Computed values

* Ge–Si–Se–S glass (28 at.% Ge, 24 at.% Si, 38 at.% Se and 10 at.% S): r2SCAN+rVV10 (remark: a learned potential made the glass) dens. 3.774 g/cm3, Young's modulus E 31.1 GPa, mean coordination 3.02, average bond length 2.372 angstrom, formation energy E_f -0.204 eV atom⁻¹
* Ba(BF4)F in Amm2: r2SCAN meta-GGA calculated hydrostatic deformation potential of the lowest direct gap (dE/d ln V) -5.08 eV, bulk modulus 45.5 GPa
* Hf3Si2 in contact with BAs(001): r2SCAN meta-GGA specific interface energy γi 0.484 J/m^2
* La3NpO8 in Cmcm: HSE06 hybrid DFT calculated energy gap 2.81 eV
* Y2AlSi2 in Immm, No. 71, biaxially strained by +1% in the (001) plane, cell otherwise fixed: SCAN+rVV10 density of states N(E) averaged over approximately EF ± 0.2 eV 0.463 states/eV per atom
* Y2TaMnSi2 in P-4m2, No. 115: r2SCAN meta-GGA bulk resistivity times mean free path along the axis where the product is largest 33.7 ×10⁻¹⁶ Ω m², current spin polarization 8 %
* Sc3IrO in Cmcm, No. 63: r2SCAN meta-GGA 11 component of the elastic stiffness tensor in Voigt notation 164 GPa, 12 component of the elastic stiffness tensor in Voigt notation 110 GPa, 13 component of the elastic stiffness tensor in Voigt notation 91.3 GPa, 22 component of the elastic stiffness tensor in Voigt notation 204 GPa, 23 component of the elastic stiffness tensor in Voigt notation 111 GPa, 33 component of the elastic stiffness tensor in Voigt notation 211 GPa
* hexagonal tricopper phosphide, electrons in the conduction band: r2SCAN + spin-orbit coupling (remark: The undoped crystal's own electrons and holes change the coefficient by 10 μV/K or more up to 10²⁰ per cm³ at 300 K, up to 10²¹ at 600 K and up to 10²¹ at 900 K, and the second set's often at heavier doping and lower temperature too. Those values, of which some even have their sign reversed, hang on the overlap, and on giving electrons and holes the same relaxation time. r2SCAN can close a real gap) thermoelectric power at 600 K and a carrier density of 1e+18 cm⁻³ 41 uV/K, thermoelectric power at 600 K and a carrier density of 1e+19 cm⁻³ 41 uV/K, thermoelectric power at 600 K and a carrier density of 1e+20 cm⁻³ 36 uV/K, thermoelectric power at 600 K and a carrier density of 1e+21 cm⁻³ -45 uV/K
* CaLaIr2Ga in Imm2, No. 44: r2SCAN meta-GGA 11 component of the elastic stiffness tensor in Voigt notation 178 GPa, 12 component of the elastic stiffness tensor in Voigt notation 98.5 GPa, 13 component of the elastic stiffness tensor in Voigt notation 72.3 GPa, 22 component of the elastic stiffness tensor in Voigt notation 195 GPa, 23 component of the elastic stiffness tensor in Voigt notation 53.3 GPa, 33 component of the elastic stiffness tensor in Voigt notation 142 GPa
* Ca2Ni4GeP3 in P-4m2: r2SCAN meta-GGA reflectivity (450 nm) 35 %, reflectivity (550 nm) 48 %, reflectivity (633 nm) 55 %, reflectivity (650 nm) 56 %
* Cs2SnCl4I2 in I4/mmm, No. 139: PBEsol+D3(BJ)-ATM (remark: doubtful) hole effective mass mh* harmonically averaged over directions 0.932 m0
* TiFeRuSi in F-43m, No. 216, Ga on the Si site (Ga_Si): HSE06 hybrid DFT transition level ε(−/0) measured from the VBM 0.00 eV, transition level ε(−/0) measured down from the CBM 1.37 eV
* trifluorosilane in Cmc2_1, No. 36, under 1.5 GPa pressure: rVV10 lowest zone-centre optic mode frequency (negative when imaginary) 56.10 cm-1
* scotlandite (lead sulphite): r2SCAN meta-GGA centroid of the Pb-projected phonon DOS 63 cm-1, centroid of the S-projected phonon DOS 498 cm-1, centroid of the O-projected phonon DOS 415 cm-1
* ordered Sn0.5Ge0.2Si0.3 in R3m, No. 160, under 1 GPa pressure: PET-MAD-S 1.6 (machine-learned potential) atomic volume 27.5 A^3/atom
* CaMg3(CO3)4 in R32, No. 155: an optimally tuned hybrid calculated energy gap 9.29 eV